Simulation summary

Crystal & Space group & System & Theory & Result \\
\hline
BiZrHfP & P-6m2, No. 187 & - & DFT (r2SCAN) & distance between the nearest hafnium and phosphorus atoms 2.57 Å; distance between the nearest zirconium and phosphorus atoms 2.61 Å; distance between the nearest hafnium and bismuth atoms 3.01 Å; distance between the nearest zirconium and bismuth atoms 3.03 Å \\
LiCl·H2O & Cmcm & - & DFT (r2SCAN) & energy spacing of the two uppermost valence bands 0.00 eV \\
SrCa5S6 & C2/m & Li on Sr's site & r2SCAN with HSE06 band edges & zero-phonon energy for electron capture at a centre of charge 0 2.97 eV; relaxation energy for electron capture in charge state 0 0.53 eV; ⟨ħω⟩ (e⁻ capture, initial q = 0) 31 meV; Huang–Rhys factor S (lower bound, electron capture, q = 0) 17.0; classical NMP barrier (e⁻ capture, initial charge state 0) 2.83 eV; photoluminescence peak energy for radiative recombination of a conduction-band electron with the defect in charge state 0 2.44 eV \\
YLaSb$_2$ & R-3m, No. 166 & - & r2SCAN+rVV10 & unscreened Drude ħω_p 1.62 eV; lowest-energy plasmon 14.27 eV; solar absorptivity of the opaque material 60 %; T$_{vis}$ of a 10 nm film 37 %; width of the photon-energy range with hyperbolic dispersion 0.00 eV; mean imaginary part of the interband dielectric function from 800 to 2500 nm 9.9 \\
Sc$_3$PS$_2$ & C2/m, No. 12 & - & DFT-PBEsol & mean atomic volume 17.4 Å³ per atom \\
ScCu$_2$O$_4$ & I4$_1$/a, No. 88 & - & hybrid DFT (HSE06) & largest sphere-integrated Cu moment magnitude 0.70 Bohr magnetons \\
CaYZn2 & P4/mmm & - & DFT (r2SCAN) & ρλ along the worst axis 23.4 ×10⁻¹⁶ Ω m² \\
titanium(IV) iodate (Ti(IO$_3$)$_4$) & P-1, No. 2 & - & r2SCAN+rVV10 & mean atomic volume 14.5 Å³ per atom \\